r²SCAN+rVV10 predicts that IrO2(100) (P42/mnm) on SrTiO3(110) (Pm-3m) has a shortest distance across the interface of 1.84 Å and an interface dipole of 1.39 eV.